Simulation summary

tetragonal tin diselenide (SnSe₂) in I4̄2d by r²SCAN+rVV10 and r²SCAN => wavenumber of the most intense infrared band 226 cm-1, maximum IR mode intensity 230 km/mol, total intensity of the IR-active modes 466 km/mol, maximum polar-mode LO frequency ωLO 253 cm-1
orthorhombic V₁₃Mo₃ in Amm2 by DFT-r2SCAN => worst-axis ρ0λ 5.39 ×10⁻¹⁶ Ω m²
monoclinic RbPdInF₆ in C2 by DFT-r2SCAN => energy separation between the two highest valence bands 0.56 eV
(001)-oriented FeB-type titanium monoboride surface, B termination above Ti by DFT-r2SCAN => surface energy 3.05 J m⁻²
trigonal Au₃Bi₅Sb in P31m by r²SCAN+rVV10 => 11 component of the elastic stiffness tensor in Voigt notation 80.3 GPa, 12 component of the elastic stiffness tensor in Voigt notation 40.3 GPa, 13 component of the elastic stiffness tensor in Voigt notation 48.4 GPa, 33 component of the elastic stiffness tensor in Voigt notation 68.5 GPa, 44 component of the elastic stiffness tensor in Voigt notation 19.0 GPa, 15 component of the elastic stiffness tensor in Voigt notation -11.5 GPa
orthorhombic C₆H₁₄Cl₄N₄ in Pnnm by r²SCAN+rVV10 => B/G 2.74, longitudinal speed of sound 4.77 km/s, transverse speed of sound 2.36 km/s, mean sound speed 2.65 km/s, ΘD 367 K, lower limit of lattice thermal conductivity 1.1 W m-1 K-1
monoclinic Ba₃Mg₂Zn₄ in C2/m by DFT-r2SCAN => electric field gradient Vzz at Mg 1.47 ×10²¹ V/m², asymmetry parameter of the electric field gradient at Mg 0.27, absolute value of the nuclear quadrupole coupling constant of magnesium 7.05 MHz, frequency of the uppermost Mg NQR line 2.09 MHz
rhombohedral Y₈C₃N in R3̄m, Hf substituting for Y (Hf_Y) (next to 2 C and 1 N), doped with 12.5% hafnium by DFT-HSE06 => electronic DOS in a window of about ±0.4 eV centered on the Fermi energy 0.520 states/eV per atom
ordered Hf₀.₅Zr₀.₅O₂ in Pc, Hf vacancy defect paired with an O vacancy defect (Vac_Hf–Vac_O), ordered alloy by DFT-HSE06 (remark: the host may rearrange around v_Hf–v_O(+2); a lower state of v_Hf–v_O(+2) may be missing; shallow levels aren't counted) => maximum stable charge 2 e
rhombohedral Rh₃Ni in R3̄m by DFT (LDA) => formation enthalpy 0.05 eV per atom
triclinic Sr₁₄Nb₆O₂₉ in P1 by r²SCAN shifted to the HSE06 gap => absorption threshold for vertical transitions at α = 1 μm⁻¹ 5.15 eV, calculated offset of the absorption onset above the band gap 0.34 eV, absorption threshold for vertical transitions at α = 10 μm⁻¹ 5.51 eV, direct contribution to the absorption coefficient at 589 nm 0.00 per μm, ideal solar cell efficiency η (thickness L = 0.5 μm, direct absorption) 0.0 %
orthorhombic K₂AgSbS₄ in Pnn2, F substituting for S (F_S), Wyck. 4c, x/a = 0.04, y/b = 0.8, z/c = 0.32 by DFT-HSE06 => transition level ε(+/−) measured from the VBM 0.93 eV, transition level ε(+/−) measured down from the CBM 1.28 eV
Pd4SbAs in Cmc21 by DFT-r2SCAN => worst-axis ρ0λ 24.8 ×10⁻¹⁶ Ω m²
rhombohedral Ge₃Si₁₁ in R3m, +2.4% [11̄00] uniaxial strain by Tersoff (force field) (remark: without LO-TO splitting) => highest Γ-point phonon frequency 517 cm-1
malayaite (CaSnSiO₅), conduction electrons by HSE06 with spin–orbit coupling => Seebeck coefficient (1e+18 cm⁻³ doping, 300 K) -385 uV/K, Seebeck coefficient (1e+19 cm⁻³ doping, 300 K) -196 uV/K, Seebeck coefficient (1e+20 cm⁻³ doping, 300 K) -60 uV/K
Ba2ZrSe2S2 in I4/mmm by r²SCAN+rVV10 => CBM effective mass 0.30 m_0